Calculated properties

With DFT (r2SCAN), we obtain for Hf3Pd2CuZn3 in P-62m an average volume per atom of 16.5 Å³/atom.
Calculations on NaTl-type InNa with DFT (r2SCAN) yield a C_abs/V of a small sphere in water (400–700 nm) of 8.8 μm²/μm³ and a C_abs/V of a small sphere in water (700–1350 nm) of 3.4 μm²/μm³.